La6YCd (Fm-3m); DFT-r2SCAN; bulk modulus: 31 GPa
BaLa2TeO7 (P21/c); DFT-r2SCAN; bulk modulus: 94 GPa
YBiO2I2 (P4mm); rVV10; bulk modulus: 37 GPa
K4Ru(NO2)6 (R-3); DFT-r2SCAN; bulk modulus: 20 GPa
Li10Zn4O9 (P42/nmc); DFT-r2SCAN; bulk modulus: 106 GPa
La5Ag4 (C2/m); DFT-r2SCAN; bulk modulus: 44 GPa
CsPt2Te3 (R-3m); r²SCAN+rVV10; bulk modulus: 27 GPa
Ca3Cu2Ge4 (C2/m); DFT-r2SCAN; bulk modulus: 66 GPa
EuAgTeF (P4/nmm); DFT-PBEsol; bulk modulus: 56 GPa
Ti8Al (I4/mmm); EAM (force field); bulk modulus: 106 GPa
Dy2Ni2Al (Immm); DFT-r2SCAN; bulk modulus: 98 GPa
Ni2BiS (I4/mmm); r²SCAN+rVV10; bulk modulus: 83 GPa
Ag4TiGeS6 (P1); PET-OMAD-S (machine-learned potential); bulk modulus: 53 GPa
KLi2Sb (R3m); DFT-PBEsol; bulk modulus: 18 GPa
TiNiGe half-Heusler; DFT-PBEsol; bulk modulus: 161 GPa
GeO2 (C2); DFT-r2SCAN; bulk modulus: 29 GPa; vs experiment: GeO2 (amorphous): bulk modulus 24 GPa (adiabatic)